Simulation summary

[r2SCAN+U+rVV10] copper tungsten oxide Cu4WO5 in I-4, no. 82, (100) facet, on: cation: energy change upon CO adsorption on a metal or metalloid ion = -1.52 eV, energy change upon H2O adsorption on a metal or metalloid ion = -0.70 eV, cation-site adsorption energy of CO relative to that of H2O = -0.82 eV
[r2SCAN+U] Ba2NiPtO6 in P21/m: ⟨γ⟩_Wulff = 0.78 J m-2, Wulff area fraction of the main facet family = 48 %, flatness of the equilibrium crystal shape = 1.01, elongation of the equilibrium crystal habit = 2.79, sphericity of the equilibrium crystal shape = 0.81, nanoparticle formation energy (size 5 nm) = -1.741 eV/atom
[r2SCAN] Co-Ir compound Co6Ir in P63/m, no. 176: theoretical density = 11.44 g/cm^3, E_coh = 5.05 eV/atom, total DOS at the Fermi energy = 0.74 per eV per atom
[r2SCAN+U] magnesium manganese oxide Mg3MnO4 in I4/mmm, no. 139, (100) facet: surface ionisation energy = 3.63 eV
[r2SCAN+rVV10 with HSE06 band edges] film of BaCu2S2(001) on AlInAs2(100) [zincblende (110)]: valence band offset (BaCu2S2 relative to AlInAs2) = 0.288 eV, conduction band offset (BaCu2S2 relative to AlInAs2) = 0.922 eV
[r2SCAN+rVV10] silver gold fluoride AgAu2F12 in P-1, no. 2: layer height h from lowest to highest nucleus = 7.29 Å, center-to-center distance between adjacent layers in the bulk = 8.07 Å, closest atomic contact between neighboring layers = 2.77 Å
[r2SCAN with HSE06 band edges] antiperovskite BiMg3N, Bi-on-N antisite (Bi_N): spectral width of the emission at T = 300 K (e⁻ capture, initial q = +1) = 0.30 eV
[r2SCAN] Ag2ZnGa in Imm2: average volume per atom = 16.2 Å³/atom
[HSE06] ordered SrZr0.5Ti0.5O3 in P4mm, no. 99: calculated band gap = 3.46 eV
[r2SCAN+rVV10] Cd(0001) on Sc2O3(110) (bixbyite structure): interfacial distance = 2.49 Å
[r2SCAN+U] Ni3Li2SbO8 in R-3, no. 148: DOS effective mass md* of the conduction band = 8.9 m_e, conduction-band effective DOS at 300 K = 6.7e+20 cm⁻³, gap to the next-higher conduction band in the same spin channel = 0.00 eV, ΔE from CBM to opposite-spin CBM = 1.44 eV, mh* = 2.1 m_e, mdh* = 1.6 m_e
[r2SCAN+rVV10] gallium aluminum telluride GaAl2Te3 in C2/m, no. 12: energy above the convex hull = 10 meV per atom, E_coh = 3.44 eV/atom, theoretical density = 4.49 g/cm^3, SOC-corrected formation energy = -0.423 eV/atom
[r2SCAN] Zr-W-Pt compound Zr6WPt in I4/mmm, no. 139, 1.5 GPa: lowest zone-center optical phonon frequency (negative if imaginary) = 100.9 cm⁻¹
[r2SCAN+SOC] strontium bismuth sulfide SrBi2S6 in P-31m, no. 162, under uniaxial strain of +2% in the [1-100] direction: calculated smallest direct gap = 0.293 eV
[r2SCAN] half-Heusler RuHfSb: density of states within about 0.4 eV of the Fermi energy = 0.994 states/eV per atom
[r2SCAN] Pt-Au-Sn compound Pt3AuSn6 in R-3m, no. 166: Pt 5d partial density of states at the Fermi level per eV per Pt atom = 0.19, Au 5d partial density of states at the Fermi level per eV per Au atom = 0.10, Sn 5s partial density of states at the Fermi level per eV per Sn atom = 0.093, Sn 5p partial density of states at the Fermi level per eV per Sn atom = 0.25
[r2SCAN] BaGeTeO6 in P312: maximum longitudinal piezoelectric modulus e = 0.09 C/m², maximum longitudinal piezoelectric strain coefficient = 1.0 pC/N, max. piezo charge constant d (shear mode) = 3.0 pC/N, magnitude of dh = 0.0 pC/N, largest longitudinal piezoelectric voltage constant = 10.9 mV m/N, maximum thickness-mode electromechanical coupling coefficient k_t² = 0.0 %
[r2SCAN+rVV10 shifted to the HSE06 gap] AgBiP2Se6 in R-3: ordinary refractive index at 589 nm = 3.87, refractive index at 589 nm for light polarized along c = 3.30
[LDA] barium gadolinium indium telluride Ba2GdInTe5 in Cmc21, no. 36: formation enthalpy = -1.33 eV/atom
[r2SCAN+rVV10] cesium tin selenide CsSnSe3 in P-1, no. 2: cesium 5p occupation number per atom = 6.0, cesium 5p band centre (filled states only, valence band top at zero) = -7.88 eV, tin 5s occupation number per atom = 1.2, tin 5s band centre (filled states only, valence band top at zero) = -7.57 eV, tin 5p occupation number per atom = 2.1, selenium 4p occupation number per atom = 4.6
[r2SCAN] K3YB2O6 in Pnnm, no. 58: energy above the convex hull = 0.0 meV per atom, E_coh = 5.71 eV/atom, theoretical density = 3.05 g/cm^3
[r2SCAN] Ag-In compound Ag3In in I4/mmm, no. 139: average interband ε₂ between 800 and 2500 nm = 22
[HISS] CrZnAl2 in I-4m2 (remark: doubtful: a missing or small moment may come from starting with too little spin, or none): lowest zone-center optical phonon frequency (negative if imaginary) = 196.9 cm⁻¹
[HSE06] calcium holmium sulfide CaHo2S4 in Pnma, no. 62 (remark: 4f levels left out): calculated smallest direct gap = 2.41 eV